Calculated properties

- LiNbO2 (P6_3/mmc, no. 194), +1% biaxial strain parallel to (10-10): SOGGA total energy per atom referenced to zero strain 1.784 meV per atom, mean in-plane stress σ∥ (positive = tensile) 3.554 GPa
- Ba4CaTe5 (I4/mmm, no. 139), +2.4% biaxial strain in (110), no Poisson relaxation: r2SCAN total energy per atom referenced to zero strain 11.68 meV per atom, mean in-plane stress σ∥ (positive = tensile) 1.729 GPa
- ZrFeRhGa (F-43m), +0.75% biaxial strain in the (001) plane: HSE06 total energy per atom referenced to zero strain 1.790 meV per atom, mean in-plane stress σ∥ (positive = tensile) 2.621 GPa
- chalcopyrite AgAlS2, uniaxially strained by +2% along [001], zero transverse strain: PET-OMAD-S (machine-learned potential) total energy per atom referenced to zero strain 2.156 meV per atom, uniaxial tensile stress (negative in compression) 1.663 GPa